{"formula": "CuPt-ordered In2SbAs", "xc": "HISS", "cell volume (hexagonal axes) [Å³]": 372.1, "number of formula units Z": 3, "volume per atom [Å³]": 31.01}
{"formula": "Al4NiCa2Ge2", "sg": "I4/mmm", "xc": "r²SCAN", "cell volume (Z = 2) [Å³]": 340.6, "volume per atom [Å³]": 18.92}
{"formula": "rocksalt TmSb", "xc": "r2SCAN+rVV10", "cell volume [Å³]": 225.0, "number of formula units Z": 4}
{"formula": "CrNa3Ge12Te16", "sg": "R3m", "xc": "r²SCAN", "cell volume (hexagonal axes) [Å³]": 2739, "number of formula units Z": 3}
{"formula": "kyanite (Al2SiO5)", "sg": "P-1", "xc": "r²SCAN", "cell volume (32 atoms) [Å³]": 293.2}
{"formula": "Al5CuIrNb", "sg": "P3m1", "xc": "TM", "cell volume (8 atoms) [Å³]": 122.7}
{"formula": "Zn3SSeTe", "sg": "P3m1", "xc": "r²SCAN", "cell volume [Å³]": 282.2, "number of formula units Z": 2}
{"formula": "NaCl-type ThN", "xc": "GGA-PBE", "cell volume (Z = 4) [Å³]": 138.5}
{"formula": "Ta3Nb3P4N2", "sg": "P1", "xc": "GGA-PBEsol", "cell volume [Å³]": 167.6, "number of formula units Z": 1}
{"formula": "Zr3Si3N8", "sg": "R3", "xc": "GGA-PBEsol", "cell volume (hexagonal axes, Z = 3) [Å³]": 489.7, "volume per atom [Å³]": 11.66}
{"formula": "Ga4NP2As", "sg": "Pm", "xc": "PET-OMAD-S (machine-learned potential)", "cell volume (Z = 1) [Å³]": 145.2}
{"formula": "Ni2LuP2", "sg": "P-3m1", "xc": "r²SCAN", "cell volume [Å³]": 75.16, "number of atoms in the cell": 5, "volume per atom [Å³]": 15.03}
{"formula": "HfPo", "sg": "P63/mmc", "xc": "r2SCAN+SOC", "cell volume (4 atoms) [Å³]": 101.4}
{"formula": "CuI2", "sg": "P4/mmm", "xc": "GFN1-xTB (tight binding)", "cell volume [Å³]": 111.4, "number of atoms in the cell": 3}
{"formula": "B2PN", "sg": "P-4m2", "xc": "GGA-PBEsol", "cell volume [Å³]": 34.43, "number of atoms in the cell": 4}
{"formula": "ZrO2", "sg": "C2/m", "xc": "r²SCAN", "cell volume [Å³]": 356.4, "number of formula units Z": 8}